{"formula": "SrFeF5", "sg": "P21/c", "xc": "r2SCAN+U and HSE06", "wavenumber ν̃ of the most intense IR line [1/cm]": 473, "IIR of the strongest band [km/mol]": 210, "IR intensity summed over all modes [km/mol]": 2040, "maximum polar-mode LO frequency ωLO [1/cm]": 607}
{"formula": "C8H8DyNO9 (100)", "sg": "P-1", "case": "terminated by H (out of HO), with H, H, O (out of HO) and CH beneath, from the bulk band edges", "xc": "hybrid DFT (HSE06)", "remark": "4f levels left out", "surface electron affinity χ [eV]": 2.30}
{"formula": "Ba5Rh3N3", "sg": "P-62m", "xc": "DFT (r2SCAN)", "theoretical bandgap [eV]": 0.00}
{"formula": "CaCuAuSi2", "sg": "I4/mmm", "case": "chemically disordered alloy", "xc": "DFT (r2SCAN)", "enthalpy of mixing [meV atom⁻¹]": 0.0, "regular-solution coefficient of the mixing energy [eV per shared site]": 0.000, "crystallographic density Dx [g/cm3]": 6.79, "V/V_Vegard − 1 [%]": 0.2}
{"formula": "cesium cadmium triiodide", "sg": "C2/m", "xc": "r2SCAN+rVV10", "Cd–I nearest-neighbor distance [angstrom]": 2.74, "Cs–I nearest-neighbor distance [angstrom]": 3.87}
{"formula": "Ca-Y-Rh compound CaY3Rh8", "sg": "R3m", "xc": "DFT (r2SCAN)", "plasma energy [eV]": 4.08, "r.m.s. Fermi speed [×10⁵ m/s]": 4.63, "ρ0λ product [×10⁻¹⁶ Ω m²]": 14.2, "minimum plasma frequency [eV]": 3.87, "largest principal value of ωp [eV]": 4.18, "ρλ product along the best axis [×10⁻¹⁶ Ω m²]": 13.6}
{"formula": "alpha-Al2O3", "sg": "R-3c", "case": "Ga on Al's site next to N on O's site", "xc": "hybrid DFT (HSE06)", "remark": "some electrons of Ga_Al(-2) may be the host's own", "pair binding energy (positive means attraction) for n-type limit, EF = Ec [eV]": -0.89}
{"formula": "AcCdCr2O8", "sg": "I-4m2", "xc": "r2SCAN+U", "paramagnetic Curie–Weiss temperature [K]": -20}
{"formula": "Cu3SbS4", "sg": "P-43m", "case": "uniaxial strain ε = +1.2% along [111]", "xc": "PET-OMat-S (machine-learned potential)", "frequency of the lowest Γ-point optical mode (negative values denote imaginary frequencies) [1/cm]": 68.70}
{"formula": "RbCaBrCl2", "sg": "P4mm", "xc": "r2SCAN+rVV10", "theoretical bandgap [eV]": 5.32}
{"formula": "Pd-Cu-Ga compound PdCu6Ga", "sg": "P-6m2", "xc": "DFT (r2SCAN)", "ε″ (interband, 0.5 eV)": 127, "ε″ (interband, 0.75 eV)": 62, "ε″ (interband, 1 eV)": 34, "ε″ (interband, 1.25 eV)": 24, "ε″ (interband, 1.5 eV)": 26, "ε″ (interband, 2 eV)": 17}
{"formula": "Ca-Pt-In compound CaPtIn3", "sg": "I4mm", "xc": "DFT (r2SCAN)", "average Bader charge of Ca [e]": 1.45, "average Bader charge of Pt [e]": -1.50, "average Bader charge of In [e]": 0.02}
{"formula": "Nb-Ir-Ga compound NbIr3Ga2", "sg": "P4/mmm", "case": "Mössbauer hyperfine parameters of 193Ir", "xc": "DFT (r2SCAN)", "average Mössbauer isomer shift (IS) referenced to iridium metal [mm/s]": -0.27}
{"formula": "CuCN", "sg": "R3m", "case": "on the lattice of AgCN", "xc": "PET-MAD-S 1.6+D3(BJ) (machine-learned potential)", "remark": "doubtful: it relaxed to a cell whose proportions differ from the given one's by over 8%; without LO-TO splitting", "maximum zone-center phonon frequency (no LO-TO splitting) [1/cm]": 2021}
{"formula": "titanium gallium carbide (Ti3GaC)", "sg": "Cmcm", "xc": "DFT (r2SCAN)", "bulk elastic modulus [GPa]": 157}
{"formula": "BaSF6", "sg": "C2", "xc": "DFT (r2SCAN)", "remark": "signs depend on the cell's orientation", "second-order nonlinear coefficient d23 [pm/V]": 2.36, "second-order nonlinear coefficient d14 [pm/V]": 1.84, "second-order nonlinear coefficient d16 [pm/V]": 0.98, "second-order nonlinear coefficient d22 [pm/V]": -0.79}
{"formula": "Ba-Ga compound BaGa2", "sg": "Imma", "xc": "DFT (r2SCAN)", "enthalpy of formation [eV/atom]": -0.54}
{"formula": "wurtzite magnesium selenide", "case": "Li at an interstitial site, growth conditions giving the lowest defect formation energy", "xc": "r2SCAN+rVV10 with HSE06 band edges", "formation energy for EF in the middle of the band gap [eV]": -0.29}
{"formula": "potassium zinc phosphide (KZn4P3)", "sg": "R-3m", "xc": "r2SCAN + SOC", "remark": "The undoped crystal's own electrons and holes change the coefficient by 10 μV/K or more up to 10¹⁸ per cm³ at 600 K and up to 10¹⁹ at 900 K, and the second set's often at heavier doping and lower temperature too. Those values, of which some even have their sign reversed, hang on the gap, and on giving electrons and holes the same relaxation time. r2SCAN usually makes a gap too narrow. HSE06 gives these bands a gap of 1.17 eV", "a-axis electrical conductivity per relaxation time σ/τ of the undoped material at 600 K [×10¹⁸ per Ω m s]": 0.021, "a-axis electrical conductivity per relaxation time σ/τ of the undoped material at 900 K [×10¹⁸ per Ω m s]": 0.38, "ratio of c-axis electrical conductivity to relaxation time at 600 K without doping [×10¹⁸ per Ω m s]": 0.0017, "ratio of c-axis electrical conductivity to relaxation time at 900 K without doping [×10¹⁸ per Ω m s]": 0.024}
{"formula": "Fr3PoF8", "sg": "I-42m", "xc": "DFT (r2SCAN)", "paramagnetic Curie–Weiss temperature [K]": 263}
{"formula": "barium nickel copper silicide (BaNiCuSi)", "sg": "P-6m2", "xc": "DFT (r2SCAN)", "ε″ (interband, 0.5 eV)": 27, "ε″ (interband, 0.75 eV)": 22, "ε″ (interband, 1 eV)": 19, "ε″ (interband, 1.25 eV)": 16, "ε″ (interband, 1.5 eV)": 12, "ε″ (interband, 2 eV)": 9.3}
{"formula": "Rb2LiPS4", "sg": "P-1", "xc": "r2SCAN+rVV10", "energy separation between the two highest valence bands [eV]": 0.01}
{"formula": "PaAt4", "sg": "C2/m", "xc": "r2SCAN+rVV10", "electron effective mass along a [m_0]": 16, "conduction-band effective mass along b [m_0]": 24}
{"formula": "double perovskite Sr2YSbO6", "xc": "DFT (r2SCAN)", "shear modulus μ [GPa]": 77.8, "modulus of elasticity in tension [GPa]": 198, "ν": 0.27, "crystallographic density Dx [g/cm3]": 5.69, "bulk modulus −V(∂P/∂V) [GPa]": 145, "universal anisotropy index A^U": 0.12}
{"formula": "CaSe2O6", "sg": "P21/c", "xc": "DFT (r2SCAN)", "electron effective mass mn* (density of states) [m_0]": 4.1, "conduction-band effective DOS at 300 K [per cm³]": 2.1e+20, "energy offset of the second conduction band from the first [eV]": 0.00, "hole effective mass mh* [m_0]": 3.6, "valence band DOS mass [m_0]": 3.4, "valence-band effective DOS at 300 K [per cm³]": 1.6e+20}
{"formula": "Fr2PbI2Cl2", "sg": "I4/mmm", "xc": "r2SCAN+rVV10 shifted to the HSE06 gap", "real part of the refractive index at 589 nm with the electric field perpendicular to c": 1.98, "refractive index for 589 nm light polarised parallel to the c-axis": 2.12}
{"formula": "In5N3P2", "sg": "R-3m", "xc": "r2SCAN+SOC", "cell volume per atom [Å^3/atom]": 15.7}
{"formula": "NaTaSb2O8", "sg": "Cmmm", "xc": "DFT (r2SCAN)", "electron effective mass along a [m_0]": 0.31, "electron effective mass along the c axis [m_0]": 0.35, "conduction-band effective mass along b [m_0]": 0.51}
{"formula": "Ga2TeSe2", "sg": "Cc", "xc": "r2SCAN + SOC", "intrinsic σ/τ at 900 K [×10¹⁸ per Ω m s]": 0.00036}
{"formula": "zinc-blende boron nitride", "case": "interstitial Si diffusion, q=+2", "xc": "hybrid DFT (HSE06)", "remark": "this method missed its lab check", "migration energy barrier for 3D percolation [eV]": 4.45}
{"formula": "YPd5Sn2", "sg": "Immm", "xc": "DFT (r2SCAN)", "EFG tensor eigenvalue Vzz for Y [×10²¹ V/m²]": 7.48, "asymmetry parameter of the electric field gradient at Y": 0.68, "EFG tensor eigenvalue Vzz for Sn [×10²¹ V/m²]": -23.1, "asymmetry parameter of the electric field gradient at Sn": 0.03}
{"formula": "W(110) deposited on MgCO3(10−14)", "xc": "r2SCAN+rVV10 with HSE06 band edges", "Schottky barrier height for electrons [eV]": 2.33}